Ag4MnNiGe2S8 [#38] / DFT-PBEsol / volume of the conventional unit cell (32 atoms) 652.7 Å³
MnFeN2 [P-4m2] / DFT-PBEsol / volume of the unit cell 36.92 Å³ / number of atoms in the cell 4 / volume per atom 9.230 Å³